First-principles data

DFT (PBEsol) gives RhCo3 (space group Imm2, no. 44) a volume of the unit cell of 90.68 Å³ and a number of atoms in the cell of 8.
r²SCAN+rVV10 predicts that ordered ZnSe0.2S0.8 (space group I-4m2, no. 119) has a unit cell volume of 398.6 Å³ and a number of atoms in the cell of 20.
r²SCANh predicts that NaAg7Cd4Si4S16 (space group P1, no. 1) has a volume of the conventional unit cell of 718.4 Å³, a number of atoms in the cell of 32 and a volume per atom of 22.45 Å³.
r2SCAN meta-GGA gives Hf2Co2Al (space group P4/mbm, no. 127) a unit cell volume of 159.6 Å³ and a number of formula units Z of 2.
BEEF-vdW predicts that LiSe8 (space group C2/m, no. 12) has a conventional cell volume of 498.1 Å³ and a number of formula units Z of 2.
r2SCAN meta-GGA predicts that CuNiO3 (space group R-3, no. 148) has a unit cell volume (hexagonal axes) of 273.9 Å³ and a number of atoms in the cell of 30.
r2SCAN meta-GGA predicts that TaRu2Zn (space group Fm-3m) has a unit-cell volume of 231.7 Å³, a number of atoms in the cell of 16 and a volume per atom of 14.48 Å³.
rev-vdW-DF2 predicts that SnTaMoS6 (space group P3m1, no. 156) has a unit cell volume (Z = 1) of 178.3 Å³.
PET-OMat-S (machine-learned potential) gives Co3Rh2NiAl6 (space group Immm, no. 71) a cell volume V of 297.3 Å³ and a number of formula units Z of 2.
DFT (PBEsol) gives Pt8PdAl2 (space group C2/m, no. 12) a cell volume of 323.4 Å³ and a number of formula units Z of 2.
DFT (PBEsol) gives Ta5Mo3 (space group P4/mmm, no. 123) a unit cell volume (8 atoms) of 133.0 Å³.
PET-OMat-S (machine-learned potential) predicts that TiCo6Ge3Si3 (space group P6mm) has a cell volume V of 160.8 Å³ and a number of atoms in the cell of 13.
DFT (PBEsol) predicts that Ba2Ru2B2H (space group P-4m2, no. 115) has a volume of the conventional unit cell (Z = 1) of 144.3 Å³.
r2SCAN meta-GGA predicts that Hf2Nb2C3 (space group C2/m, no. 12) has a volume of the unit cell of 188.0 Å³, a number of formula units Z of 2 and a volume per atom of 13.43 Å³.
r2SCAN meta-GGA predicts that Nb4Ru5In (space group P4/mmm, no. 123) has a volume of the conventional unit cell of 159.7 Å³ and a number of formula units Z of 1.
DFT (PBEsol) predicts that O2-type LiCoO2 has a volume of the conventional unit cell (Z = 2) of 63.76 Å³.